Calculated properties

monoclinic Ca₈Rh₂Sn [No. 12] / r²SCAN / ratio of absorption cross-section to particle volume for a small sphere suspended in water at wavelengths of 400 to 700 nm 26 μm²/μm³ / ratio of absorption cross-section to particle volume for a small sphere suspended in water at wavelengths of 700 to 1350 nm 7.5 μm²/μm³
orthorhombic SrAu₂Ge [No. 63] / r²SCAN / ratio of absorption cross-section to particle volume for a small sphere suspended in water at wavelengths of 400 to 700 nm 14 μm²/μm³ / ratio of absorption cross-section to particle volume for a small sphere suspended in water at wavelengths of 700 to 1350 nm 5.9 μm²/μm³
Ce2RhN3 [Immm] / r²SCAN / ratio of absorption cross-section to particle volume for a small sphere suspended in water at wavelengths of 400 to 700 nm 17 μm²/μm³ / ratio of absorption cross-section to particle volume for a small sphere suspended in water at wavelengths of 700 to 1350 nm 5.8 μm²/μm³
Mg6ZnGa2 [C2/m] / r²SCAN / ratio of absorption cross-section to particle volume for a small sphere suspended in water at wavelengths of 400 to 700 nm 5.8 μm²/μm³ / ratio of absorption cross-section to particle volume for a small sphere suspended in water at wavelengths of 700 to 1350 nm 1.7 μm²/μm³
orthorhombic Y₂AuSn [No. 38] / r²SCAN / ratio of absorption cross-section to particle volume for a small sphere suspended in water at wavelengths of 400 to 700 nm 21 μm²/μm³ / ratio of absorption cross-section to particle volume for a small sphere suspended in water at wavelengths of 700 to 1350 nm 6.0 μm²/μm³
monoclinic La₂NiRu [No. 11] / r²SCAN / ratio of absorption cross-section to particle volume for a small sphere suspended in water at wavelengths of 400 to 700 nm 12 μm²/μm³ / ratio of absorption cross-section to particle volume for a small sphere suspended in water at wavelengths of 700 to 1350 nm 3.2 μm²/μm³
hexagonal Sc₃Ni₂RhSn₃ [No. 189] / r²SCAN / ratio of absorption cross-section to particle volume for a small sphere suspended in water at wavelengths of 400 to 700 nm 12 μm²/μm³ / ratio of absorption cross-section to particle volume for a small sphere suspended in water at wavelengths of 700 to 1350 nm 3.7 μm²/μm³
Zr2Al3C4 [P63/mmc] / r²SCAN / ratio of absorption cross-section to particle volume for a small sphere suspended in water at wavelengths of 400 to 700 nm 13 μm²/μm³ / ratio of absorption cross-section to particle volume for a small sphere suspended in water at wavelengths of 700 to 1350 nm 11 μm²/μm³
trigonal Zr₃As₂P [No. 164] / r²SCAN / ratio of absorption cross-section to particle volume for a small sphere suspended in water at wavelengths of 400 to 700 nm 18 μm²/μm³ / ratio of absorption cross-section to particle volume for a small sphere suspended in water at wavelengths of 700 to 1350 nm 9.6 μm²/μm³
orthorhombic Ti₂Au₈Al [No. 71] / r²SCAN / ratio of absorption cross-section to particle volume for a small sphere suspended in water at wavelengths of 400 to 700 nm 12 μm²/μm³ / ratio of absorption cross-section to particle volume for a small sphere suspended in water at wavelengths of 700 to 1350 nm 5.0 μm²/μm³
tetragonal ZrRu₄Sn₃ [No. 139] / r²SCAN / ratio of absorption cross-section to particle volume for a small sphere suspended in water at wavelengths of 400 to 700 nm 8.9 μm²/μm³ / ratio of absorption cross-section to particle volume for a small sphere suspended in water at wavelengths of 700 to 1350 nm 3.8 μm²/μm³
monoclinic Ba₂Zn₂Al [No. 12] / r²SCAN / ratio of absorption cross-section to particle volume for a small sphere suspended in water at wavelengths of 400 to 700 nm 23 μm²/μm³ / ratio of absorption cross-section to particle volume for a small sphere suspended in water at wavelengths of 700 to 1350 nm 7.8 μm²/μm³
ZrTiCo [P4/nmm] / r²SCAN / ratio of absorption cross-section to particle volume for a small sphere suspended in water at wavelengths of 400 to 700 nm 9.2 μm²/μm³ / ratio of absorption cross-section to particle volume for a small sphere suspended in water at wavelengths of 700 to 1350 nm 4.5 μm²/μm³
tetragonal BaAgAu₂In [No. 119] / r²SCAN / ratio of absorption cross-section to particle volume for a small sphere suspended in water at wavelengths of 400 to 700 nm 31 μm²/μm³ / ratio of absorption cross-section to particle volume for a small sphere suspended in water at wavelengths of 700 to 1350 nm 5.0 μm²/μm³
hexagonal BaGaSn [No. 187] / r²SCAN / ratio of absorption cross-section to particle volume for a small sphere suspended in water at wavelengths of 400 to 700 nm 14 μm²/μm³ / ratio of absorption cross-section to particle volume for a small sphere suspended in water at wavelengths of 700 to 1350 nm 8.5 μm²/μm³
tetragonal La₂AgAl₄Ge₃ [No. 115] / r²SCAN / ratio of absorption cross-section to particle volume for a small sphere suspended in water at wavelengths of 400 to 700 nm 14 μm²/μm³ / ratio of absorption cross-section to particle volume for a small sphere suspended in water at wavelengths of 700 to 1350 nm 4.1 μm²/μm³
Sc4Mg3In2 [P-3m1] / r²SCAN / ratio of absorption cross-section to particle volume for a small sphere suspended in water at wavelengths of 400 to 700 nm 22 μm²/μm³ / ratio of absorption cross-section to particle volume for a small sphere suspended in water at wavelengths of 700 to 1350 nm 5.0 μm²/μm³
Fe2Pd2Pt [Immm] / r²SCAN / ratio of absorption cross-section to particle volume for a small sphere suspended in water at wavelengths of 400 to 700 nm 12 μm²/μm³ / ratio of absorption cross-section to particle volume for a small sphere suspended in water at wavelengths of 700 to 1350 nm 5.4 μm²/μm³
tetragonal Ta₅VIr₂ [No. 115] / r²SCAN / ratio of absorption cross-section to particle volume for a small sphere suspended in water at wavelengths of 400 to 700 nm 9.3 μm²/μm³ / ratio of absorption cross-section to particle volume for a small sphere suspended in water at wavelengths of 700 to 1350 nm 3.2 μm²/μm³
La2Cu4ZnGa3 [P-4m2] / r²SCAN / ratio of absorption cross-section to particle volume for a small sphere suspended in water at wavelengths of 400 to 700 nm 25 μm²/μm³ / ratio of absorption cross-section to particle volume for a small sphere suspended in water at wavelengths of 700 to 1350 nm 5.0 μm²/μm³
cubic CaY₆Te₈ [No. 225] / r²SCAN+rVV10 / ratio of absorption cross-section to particle volume for a small sphere suspended in water at wavelengths of 400 to 700 nm 6.8 μm²/μm³ / ratio of absorption cross-section to particle volume for a small sphere suspended in water at wavelengths of 700 to 1350 nm 24 μm²/μm³
tetragonal VMo₂Cr [No. 123] / r²SCAN / ratio of absorption cross-section to particle volume for a small sphere suspended in water at wavelengths of 400 to 700 nm 9.1 μm²/μm³ / ratio of absorption cross-section to particle volume for a small sphere suspended in water at wavelengths of 700 to 1350 nm 3.6 μm²/μm³
UNi2Sn [Fm-3m] / r²SCAN / ratio of absorption cross-section to particle volume for a small sphere suspended in water at wavelengths of 400 to 700 nm 16 μm²/μm³ / ratio of absorption cross-section to particle volume for a small sphere suspended in water at wavelengths of 700 to 1350 nm 5.6 μm²/μm³
Pd5GeBi [P4/mmm] / r²SCAN / ratio of absorption cross-section to particle volume for a small sphere suspended in water at wavelengths of 400 to 700 nm 17 μm²/μm³ / ratio of absorption cross-section to particle volume for a small sphere suspended in water at wavelengths of 700 to 1350 nm 4.4 μm²/μm³